- GaPtZr2 in P21/m, No. 11: r²SCAN Fermi-level density of states 0.85 per eV per atom
- CdZn3Mg2S2Se4 in P1, No. 1: PET-OMat-S+D3(BJ) (machine-learned potential) bulk modulus B_0 59 GPa
- CoU2S5 in C2/c, No. 15, +3% (001) biaxial strain: GGA-PBEsol cell length a 14.54 Å, b-axis length 5.939 Å, length of lattice vector c 6.757 Å, density 7.979 g/cm³, mean NN distance 2.471 Å, min. S–1NN distance 2.372 Å
- 4H-silicon carbide, substitutional titanium on the silicon site next to a carbon interstitial: HSE E(0/2+) - E_VBM 1.01 eV, E_CBM - E(0/2+) 2.13 eV, E(1-/0) - E_VBM 2.26 eV, E_CBM - E(1-/0) 0.88 eV, E(2-/1-) - E_VBM 2.65 eV, E_CBM - E(2-/1-) 0.49 eV
- NbTa2ZrN4 in P-6m2, No. 187: r²SCAN V/N 10.9 Å³ per atom
- MgAl2Se4 in I-4: r2SCAN+rVV10 and r2SCAN frequency of the most intense Raman mode 132 cm^-1, integrated intensity of the strongest Raman line as a percentage of the total 67, scattering efficiency of the most intense Raman band 960 ×10⁻⁹ per cm per sr, spectrally integrated Raman efficiency (all bands) 1400 ×10⁻⁹ per cm per sr, ⟨ε_∞⟩ 4.99
- SnSi2Se6 in C2/c: M06-SX calculated band gap 2.51 eV
- amorphous Al3NO3, chlorine interstitial defect, site-averaged: HSE (remark: this method missed its lab check in oxides; a learned potential made the glass; only 3 of 6 sites gave a value) +1 → 0 charge transition level above the valence band top, atoms fixed in the relaxed structure of charge state +1 4.88 eV, vertical transition level (+1 → 0), depth below the conduction band minimum -0.21 eV
- GaCoZr in P-62m, No. 189, dilute Ba solute: r²SCAN (remark: it replaces Zr; with a chemical potential of -0.87 eV for the replaced atom) E_sol relative to the pure solute element 3.14 eV
- Mn2IBr3 in P-3m1, No. 164: r2SCAN+U+rVV10 conduction-band density-of-states effective mass 2.4 m0, conduction-band effective DOS at 300 K 9.5e+19 cm^-3, splitting between the lowest CB and the next like-spin CB 0.04 eV, hole effective mass m_h* 1.7 m0, valence band DOS mass 3.6 m0, VB effective density of states at 300 K 1.7e+20 cm^-3
- In2Bi2Te5 in P-3m1, No. 164: rev-vdW-DF2 V/N 32.9 Å³ per atom
- InAgMgTe3 in Cm, No. 8: r²SCAN V/N 34.1 Å³ per atom